First-principles data

[HSE06] GaAsS3 (Cmc21): calculated bandgap energy = 1.43 eV